Simulation summary

NbRh (space group P2/m) | r2SCAN meta-GGA | unit-cell volume (Z = 3): 94.02 Å³
SnPbSi (space group P-3m1) | DFT-LDA | unit-cell volume (Z = 2): 185.2 Å³
AlGa2InAs4 (space group Amm2) | DFT (PBEsol) | volume of the unit cell: 385.1 Å³ | number of formula units Z: 2
TiMo2Se6 (space group C2/m) | rVV10 | volume of the conventional unit cell: 393.0 Å³ | number of atoms in the cell: 18
PSe2S3F (space group P1) | DFT-LDA (remark: doubtful: it relaxed to a cell whose proportions differ from the given one's by over 8%) | cell volume V: 148.0 Å³ | number of atoms in the cell: 7
Bi2FeZr3Hf3 (space group P-62m) | r2SCAN meta-GGA | unit cell volume: 197.0 Å³ | number of atoms in the cell: 9 | volume per atom: 21.89 Å³
AlGaAsSb (space group R3m) | DFT (PBEsol) | cell volume V (hexagonal axes): 308.6 Å³ | number of formula units Z: 3 | volume per atom: 25.72 Å³
rock-salt SrSe (space group Fm-3m) | DFT (PBEsol) | volume of the conventional unit cell: 239.0 Å³ | number of atoms in the cell: 8
CuAu-ordered Ga2AsP | PBEsol+D3 | unit cell volume: 85.70 Å³ | number of formula units Z: 1
MgGe2SnSe4 (space group Cmmm) | r2SCAN meta-GGA | cell volume V: 371.3 Å³ | number of atoms in the cell: 16
MgCdHg2Se4 (space group I-42m) | PBE0 | unit cell volume: 455.7 Å³ | number of atoms in the cell: 16
ZnY3Mg2 (space group P-3m1) | r2SCAN-L | volume of the unit cell: 152.5 Å³ | number of atoms in the cell: 6